KNpB12 (space group Fm-3m) by r²SCAN → magnetization M 0.00 μ_B/atom
monoclinic Cu(IO₃)₂ (space group P2₁/m) by r²SCAN+rVV10 → in-plane hole mass 4.8 m₀, m_dh* 5.2 m₀, valence band effective density of states N_v at 300 K 3e+20 cm^-3, VB1–VB2 splitting in the spin channel of the VBM 0.09 eV, energy separation between the spin-up and spin-down valence-band maxima 0.41 eV
tetragonal TlCu₂TeSe (space group I4mm) by r²SCAN → E_form -0.27 eV atom⁻¹
Y3Ni2Ga7 (space group Cmmm) by r²SCAN → phonon energy at which the cumulative resistivity at 77 K reaches 50% of its total 11 meV
rhombohedral Na₃NpCl₆ (space group R3̄) by r²SCAN+U → number of 6d electrons per neptunium atom in filled states 1.6, number of 5f electrons per neptunium atom in filled states 4.2, occupied Np 5f band centre relative to the VBM -0.28 eV, number of 3p electrons per chlorine atom in filled states 5.6, occupied Cl 3p band centre relative to the VBM -3.07 eV
orthorhombic ZnGeN₂ by r²SCAN shifted to the HSE06 gap → a-axis refractive index at 589 nm 2.30, n_b(589 nm) 2.30, refractive index at 589 nm for light polarized along c 2.32 [measured: ZnGeN2 (Pna21): refractive index 2.34 (film, at 632.8 nm, in the basal plane, TM guided mode, assumed to be n_y), refractive index 2.46 (film, at 632.8 nm, along c, ellipsometry)]
LiIn3AlAs3Se2 (space group Imm2) by TASK → theoretical difference between the minimum direct gap and the fundamental gap with the TASK functional 0.00 eV
monoclinic Ba₂Sn₂Sb₂P (space group C2/m) by r²SCAN+rVV10 → Sb 5s-band center vs. E_F (occupied states) -8.56 eV, number of 5p electrons per antimony atom in filled states 4.0, Sb 5p-band center vs. E_F (occupied states) -1.69 eV, number of 3p electrons per phosphorus atom in filled states 4.4, P 3p-band center vs. E_F (occupied states) -1.98 eV
cubic ordered CdTe₀.₇₅Se₀.₂₅ (space group P4̄3m), Se-on-Cd antisite defect by DD-RSH-CAM → (2+/+) CTL above the VBM 0.10 eV, (2+/+) CTL below the CBM 1.74 eV, (+/0) CTL above the VBM 0.36 eV, donor ionization energy (+/0) 1.48 eV, (0/2−) CTL above the VBM 1.66 eV, (0/2−) CTL below the CBM 0.18 eV
rhombohedral Rb₃NaIrO₆ (space group R3̄c) by r²SCAN → magnetization M 0.00 μ_B/atom
tetragonal Na₂CdTiO₄ (space group I4̄), (100) surface, 5.1 Å film by HSE06 → average nearest-neighbor distance 1.936 angstrom, distance between the top and bottom atomic planes of the slab 3.441 angstrom, shortest interatomic distance 1.779 angstrom
tetragonal La₂O₂Te (space group I4/mmm) by r²SCAN0 → E_form -3.42 eV atom⁻¹